ZrCoGe2 (P4/nmm) by r²SCAN → states at the Fermi level per eV per atom of its element (Zr 4d) 0.59, states at the Fermi level per eV per atom of its element (Co 3d) 0.61, states at the Fermi level per eV per atom of its element (Ge 4s) 0.030, states at the Fermi level per eV per atom of its element (Ge 4p) 0.19
Hf₄AuC₂Sb (P-6m2) by r²SCAN → states at the Fermi level per eV per atom of its element (Hf 5d) 0.74, states at the Fermi level per eV per atom of its element (Au 5d) 0.12, states at the Fermi level per eV per atom of its element (C 2p) 0.15, states at the Fermi level per eV per atom of its element (Sb 5s) 0.012, states at the Fermi level per eV per atom of its element (Sb 5p) 0.39
Sr3In8 (Immm) by r²SCAN → states at the Fermi level per eV per atom of its element (Sr 4d) 0.39, states at the Fermi level per eV per atom of its element (In 5s) 0.041, states at the Fermi level per eV per atom of its element (In 5p) 0.30
Pd₇InBi₂ (I4/mmm) by r²SCAN → states at the Fermi level per eV per atom of its element (Pd 4d) 0.16, states at the Fermi level per eV per atom of its element (In 5s) 0.11, states at the Fermi level per eV per atom of its element (In 5p) 0.26, states at the Fermi level per eV per atom of its element (Bi 6s) 0.036, states at the Fermi level per eV per atom of its element (Bi 6p) 0.41
NaRa₃PdO₆ (R-3c) by r²SCAN → states at the Fermi level per eV per atom of its element (Ra 6d) 0.068, states at the Fermi level per eV per atom of its element (Pd 4d) 1.39, states at the Fermi level per eV per atom of its element (O 2p) 0.67
Mg₁₃Au₂ (P-1) by r²SCAN → states at the Fermi level per eV per atom of its element (Au 5d) 0.034
La8ZnBi5 (I-4) by r2SCAN+rVV10 → states at the Fermi level per eV per atom of its element (La 5d) 1.36, states at the Fermi level per eV per atom of its element (La 4f) 0.12, states at the Fermi level per eV per atom of its element (Zn 3d) 0.026, states at the Fermi level per eV per atom of its element (Bi 6s) 0.012, states at the Fermi level per eV per atom of its element (Bi 6p) 0.13
U2PH2S (P-3m1) by r²SCAN → states at the Fermi level per eV per atom of its element (U 6d) 0.072, states at the Fermi level per eV per atom of its element (U 5f) 0.81, states at the Fermi level per eV per atom of its element (P 3p) 0.045, states at the Fermi level per eV per atom of its element (H 1s) 0.013, states at the Fermi level per eV per atom of its element (S 3p) 0.065
Co₃Ga₂Al₂ (R-3m) by r²SCAN → states at the Fermi level per eV per atom of its element (Co 3d) 0.75, states at the Fermi level per eV per atom of its element (Ga 4s) 0.024, states at the Fermi level per eV per atom of its element (Ga 4p) 0.19, states at the Fermi level per eV per atom of its element (Al 3p) 0.14
CaCu₅In (I-4m2) by r²SCAN → states at the Fermi level per eV per atom of its element (Ca 3d) 0.47, states at the Fermi level per eV per atom of its element (Cu 3d) 0.089, states at the Fermi level per eV per atom of its element (In 5s) 0.069, states at the Fermi level per eV per atom of its element (In 5p) 0.50
Sc₂CuSb (Amm2) by r²SCAN → states at the Fermi level per eV per atom of its element (Sc 3d) 1.07, states at the Fermi level per eV per atom of its element (Cu 3d) 0.12, states at the Fermi level per eV per atom of its element (Sb 5s) 0.006, states at the Fermi level per eV per atom of its element (Sb 5p) 0.065
Zr₄Co₂In₃Sn₂ (P2/m) by r²SCAN → states at the Fermi level per eV per atom of its element (Zr 4d) 0.62, states at the Fermi level per eV per atom of its element (Co 3d) 0.41, states at the Fermi level per eV per atom of its element (In 5s) 0.056, states at the Fermi level per eV per atom of its element (In 5p) 0.22, states at the Fermi level per eV per atom of its element (Sn 5s) 0.060, states at the Fermi level per eV per atom of its element (Sn 5p) 0.22
SmCu₄Ag (F-43m) by r²SCAN → states at the Fermi level per eV per atom of its element (Sm 5d) 0.95, states at the Fermi level per eV per atom of its element (Cu 3d) 0.16, states at the Fermi level per eV per atom of its element (Ag 4d) 0.026
Mg₃In₃Ga₂ (C2/m) by r²SCAN → states at the Fermi level per eV per atom of its element (In 5s) 0.13, states at the Fermi level per eV per atom of its element (In 5p) 0.37, states at the Fermi level per eV per atom of its element (Ga 4s) 0.14, states at the Fermi level per eV per atom of its element (Ga 4p) 0.34
TlTe2O6 (Fd-3m) by r²SCAN → states at the Fermi level per eV per atom of its element (Tl 6s) 0.00, states at the Fermi level per eV per atom of its element (Tl 6p) 0.003, states at the Fermi level per eV per atom of its element (Te 5s) 0.051, states at the Fermi level per eV per atom of its element (Te 5p) 0.009, states at the Fermi level per eV per atom of its element (O 2p) 0.024
CoPd3 (Pm-3m) by r²SCAN → states at the Fermi level per eV per atom of its element (Co 3d) 0.64, states at the Fermi level per eV per atom of its element (Pd 4d) 0.76
Ca₅Ga₆ (Cmmm) by r²SCAN → states at the Fermi level per eV per atom of its element (Ca 3d) 0.42, states at the Fermi level per eV per atom of its element (Ga 4s) 0.014, states at the Fermi level per eV per atom of its element (Ga 4p) 0.63
Rh₂PtCu (R3m) by r²SCAN → states at the Fermi level per eV per atom of its element (Rh 4d) 1.72, states at the Fermi level per eV per atom of its element (Pt 5d) 0.91, states at the Fermi level per eV per atom of its element (Cu 3d) 0.35
Pt2Ag13 (P-1) by r²SCAN → states at the Fermi level per eV per atom of its element (Pt 5d) 0.33, states at the Fermi level per eV per atom of its element (Ag 4d) 0.038
Sc₂CoGaSe (P4/nmm) by r²SCAN → states at the Fermi level per eV per atom of its element (Sc 3d) 0.63, states at the Fermi level per eV per atom of its element (Co 3d) 0.45, states at the Fermi level per eV per atom of its element (Ga 4s) 0.008, states at the Fermi level per eV per atom of its element (Ga 4p) 0.29, states at the Fermi level per eV per atom of its element (Se 4p) 0.047
HgSnSe (Cmcm) by r2SCAN+rVV10 → states at the Fermi level per eV per atom of its element (Hg 5d) 0.001, states at the Fermi level per eV per atom of its element (Sn 5s) 0.023, states at the Fermi level per eV per atom of its element (Sn 5p) 0.054, states at the Fermi level per eV per atom of its element (Se 4p) 0.053
ZrCuGeAs (P4/nmm) by r²SCAN → states at the Fermi level per eV per atom of its element (Zr 4d) 0.38, states at the Fermi level per eV per atom of its element (Cu 3d) 0.075, states at the Fermi level per eV per atom of its element (Ge 4s) 0.007, states at the Fermi level per eV per atom of its element (Ge 4p) 0.24, states at the Fermi level per eV per atom of its element (As 4s) 0.052, states at the Fermi level per eV per atom of its element (As 4p) 0.19
Tl3Mn2ScSe6 (C2/m) by r²SCAN → states at the Fermi level per eV per atom of its element (Tl 6s) 0.090, states at the Fermi level per eV per atom of its element (Tl 6p) 0.089, states at the Fermi level per eV per atom of its element (Mn 3d) 0.44, states at the Fermi level per eV per atom of its element (Sc 3d) 0.15, states at the Fermi level per eV per atom of its element (Se 4p) 0.48
Sr4CuRh2O9 (C2) by r2SCAN+U → states at the Fermi level per eV per atom of its element (Sr 4d) 0.040, states at the Fermi level per eV per atom of its element (Cu 3d) 0.043, states at the Fermi level per eV per atom of its element (Rh 4d) 1.06, states at the Fermi level per eV per atom of its element (O 2p) 0.21
Sc₃Hf₂NbN₆ (C2/m) by r²SCAN → states at the Fermi level per eV per atom of its element (Sc 3d) 0.25, states at the Fermi level per eV per atom of its element (Hf 5d) 0.29, states at the Fermi level per eV per atom of its element (Nb 4d) 1.65, states at the Fermi level per eV per atom of its element (N 2p) 0.12
Zr₄NbGa₃ (I4/mcm) by r²SCAN → states at the Fermi level per eV per atom of its element (Zr 4d) 0.84, states at the Fermi level per eV per atom of its element (Nb 4d) 0.68, states at the Fermi level per eV per atom of its element (Ga 4s) 0.015, states at the Fermi level per eV per atom of its element (Ga 4p) 0.24
PuPt₂GeH (Cmcm) by r²SCAN → states at the Fermi level per eV per atom of its element (Pu 6d) 0.28, states at the Fermi level per eV per atom of its element (Pu 5f) 1.02, states at the Fermi level per eV per atom of its element (Pt 5d) 0.17, states at the Fermi level per eV per atom of its element (Ge 4s) 0.038, states at the Fermi level per eV per atom of its element (Ge 4p) 0.27, states at the Fermi level per eV per atom of its element (H 1s) 0.027
CaNiGa (Pnma) by r²SCAN → states at the Fermi level per eV per atom of its element (Ca 3d) 0.33, states at the Fermi level per eV per atom of its element (Ni 3d) 0.47, states at the Fermi level per eV per atom of its element (Ga 4s) 0.031, states at the Fermi level per eV per atom of its element (Ga 4p) 0.60
Ta₆WRu₃ (P2₁/m) by r²SCAN → states at the Fermi level per eV per atom of its element (Ta 5d) 0.27, states at the Fermi level per eV per atom of its element (W 5d) 0.33, states at the Fermi level per eV per atom of its element (Ru 4d) 0.25
UNp₂HfN₄ (P2/m) by r²SCAN → states at the Fermi level per eV per atom of its element (U 6d) 0.21, states at the Fermi level per eV per atom of its element (U 5f) 0.97, states at the Fermi level per eV per atom of its element (Np 6d) 0.25, states at the Fermi level per eV per atom of its element (Np 5f) 0.84, states at the Fermi level per eV per atom of its element (Hf 5d) 0.21, states at the Fermi level per eV per atom of its element (N 2p) 0.034
HfPd₉Ga₂ (P4/mmm) by r²SCAN → states at the Fermi level per eV per atom of its element (Hf 5d) 0.30, states at the Fermi level per eV per atom of its element (Pd 4d) 0.58, states at the Fermi level per eV per atom of its element (Ga 4s) 0.14, states at the Fermi level per eV per atom of its element (Ga 4p) 0.14
Sc₄IrCu₃ (P4/mmm) by r²SCAN → states at the Fermi level per eV per atom of its element (Sc 3d) 0.68, states at the Fermi level per eV per atom of its element (Ir 5d) 0.27, states at the Fermi level per eV per atom of its element (Cu 3d) 0.12